C40 chromium disilicide (P6$_2$22, No. 180) | PBEsol | unit-cell volume (9 atoms): 104.9 Å³
NaCl-type sodium bromide | PET-OMAD-S (machine-learned potential) | unit cell volume (Z = 4): 208.9 Å³
ordered Sn$_{0.6}$Si$_{0.4}$ (R3m, No. 160) | PBEsol | cell volume V (hexagonal axes, 30 atoms): 852.9 Å³ | volume per atom: 28.43 Å³
C30H39N3O7 (P1) | r2SCAN+rVV10 | unit-cell volume: 693.6 Å³ | number of atoms in the cell: 79